DFT results

Sr2Al7 in P-3m1 was studied in r2SCAN, where its average volume of strontium atoms by Bader partitioning equals 19.2 Å³ and its average volume of aluminum atoms by Bader partitioning equals 22.7 Å³.

Within r2SCAN, Ti2PdCuGa2 in P-6m2 is found to have a L* value of 77, a redness (a*) of 2, a CIELAB b* (+ yellow, − blue) of 7 and a colour coordinate C* (CIELAB) of 8.

A neutral missing Cd atom (v_Cd) (6-fold site) in CdZnSiO4 in Cm (28 atoms per supercell, pure elements as reference) was studied in r2SCAN (remark: doubtful: a reported test of magnetic order or of stability may not show what is said of it), where its E_form equals 4.05 eV.

AgCrZrSe4 in Imma was studied in r²SCAN shifted to the HSE06 gap, where its calculated excess of the optical onset over the energy gap equals 0.09 eV, its threshold energy for direct absorption of 10 per micrometer equals 1.63 eV, its direct absorption coefficient at 589 nm equals 18 per μm and its ideal solar conversion efficiency of a 0.5 micron thick PV cell without phonon-assisted absorption equals 28.6 %.

Within r2SCAN, KLi2Ti4Si8O24 in P-1 (remark: the magnetic order is undecided) is found to have a maximum local magnetic moment of 0.53 μB, a magnetisation μ_0M of 0.07 T, an abs(P(E_F)) of 100 % and a ferromagnetic stabilization energy relative to the lowest competing magnetic order of 0.0 meV per magnetic atom.

Within r2SCAN, La2BiInO7 in Imma is found to have a C11 of 248 GPa, a C12 of 101 GPa, a C13 of 104 GPa, a C22 of 251 GPa, a C23 of 107 GPa and a C33 of 237 GPa.

Within PBEsol, the (11-20) surface plane of 1T-PdSe2 (3.8 Å slab) is found to have a surface energy of 0.60 J/m^2.

Sr2MgIn3Sn4 in P-4m2 was studied in r2SCAN, where its shear elastic modulus equals 5.6 GPa, its elastic modulus (E) equals 16.2 GPa, its ν equals 0.44, its calculated density equals 5.59 g cm⁻³, its bulk modulus of elasticity equals 41.5 GPa and its universal anisotropy factor A_U equals 1.7.

Within r²SCAN+U, Ruddlesden-Popper Sr3Co2O7 is found to have an imaginary part of the dielectric constant due to interband transitions at 3 eV of 3.1 and an imaginary part of the dielectric constant due to interband transitions at 5 eV of 1.2.

YIr2B2C in I4/mmm was studied in PBEsol, where its stiffness matrix element C33 equals 346.9 GPa, its stiffness matrix element C44 equals 29.99 GPa, its orientationally averaged unscreened plasma frequency equals 5.080 eV, its intraband plasma energy for polarisation parallel to the basal plane equals 5.367 eV, its ω_p ∥ c equals 4.449 eV and its directionally averaged resistivity–mean free path product equals 12.28 10⁻¹⁶ Ω m².

K2AcPaTe4 in P2/m was studied in r²SCAN+rVV10, where its average volume per atom equals 38.4 Å3/atom.

NiCu4Au2 in I4/mmm was studied in r2SCAN, where its average volume per atom equals 14.1 Å3/atom.

LiAsF6 in Fm-3m was studied in HSE06, where its formation energy equals -2.51 eV/atom.

Within r²SCAN+rVV10, a neutral C interstitial in VCr3 in Cmcm (32-atom cell, V-rich) is found to have an E_form of 0.77 eV.

Within r²SCAN+rVV10, TiAlN2(001) (P4/mmm) [rock salt (100)] grown on Ba2ZrO4(001) (I4/mmm) is found to have a shortest nearest-neighbour distance across the interface of 1.86 angstrom and an interface dipole of 2.43 eV.

Nb3V8Au in P3m1 was studied in r2SCAN, where its 4d-projected local density of states at the Fermi level per eV per niobium atom equals 0.84, its 3d-projected local density of states at the Fermi level per eV per vanadium atom equals 0.99 and its 5d-projected local density of states at the Fermi level per eV per gold atom equals 0.29.

Within r2SCAN, a neutral B vacancy in Ca2CoRu3B4 in P-4m2 (site 2g at 0 0.5 0.94, B-rich) is found to have an unrelaxed formation energy E_f of 2.44 eV.

Within r2SCAN, Hf3TiSi4 in Pm is found to have an imaginary part of the dielectric constant due to interband transitions at 0.5 eV of 67, an imaginary part of the dielectric constant due to interband transitions at 0.75 eV of 48, an imaginary part of the dielectric constant due to interband transitions at 1 eV of 39, an imaginary part of the dielectric constant due to interband transitions at 1.25 eV of 32, an imaginary part of the dielectric constant due to interband transitions at 1.5 eV of 26 and an imaginary part of the dielectric constant due to interband transitions at 2 eV of 18.

FrAgPaS3 in Cmcm was studied in r²SCAN+rVV10, where its V_zz at the Fr nucleus equals 18.2 ×10²¹ V/m², its Fr-site field-gradient asymmetry parameter equals 0.16, its V_zz at the Ag nucleus equals -3.94 ×10²¹ V/m² and its Ag-site field-gradient asymmetry parameter equals 0.50.

Within r2SCAN, Y5Pt2As in I4/mcm is found to have a formation energy of -1.11 eV/atom.

Within r²SCAN + SOC, n-type carriers in AgBiP2S6 in P-1 (remark: The undoped crystal's own electrons and holes change the coefficient by 10 μV/K or more up to 10¹⁸ per cm³ at 900 K, and the second set's often at heavier doping and lower temperature too. Those values hang on the gap, and on giving electrons and holes the same relaxation time. r2SCAN usually makes a gap too narrow. HSE06 gives these bands a gap of 1.56 eV) is found to have an absolute Seebeck coefficient S(T = 300 K) at doping level N = 1e+18 cm⁻³ of -430 uV/K, an absolute Seebeck coefficient S(T = 300 K) at doping level N = 1e+19 cm⁻³ of -238 uV/K, an absolute Seebeck coefficient S(T = 300 K) at doping level N = 1e+20 cm⁻³ of -86 uV/K and an absolute Seebeck coefficient S(T = 300 K) at doping level N = 1e+21 cm⁻³ of -21 uV/K.

YPaO4 in I41/amd was studied in r2SCAN, where its r2SCAN electronic dielectric constant equals 5.01.

Zn3S2Se in P63mc (2 GPa) was studied in G0W0+BSE, where its optical reflectivity at a wavelength of 589 nm equals 19.57 % and its RI at 589 nm equals 2.587.

Ni4AlAs3 in P-6m2 was studied in r2SCAN, where its imaginary part of the dielectric constant due to interband transitions at 3 eV equals 9.6 and its imaginary part of the dielectric constant due to interband transitions at 5 eV equals 9.1.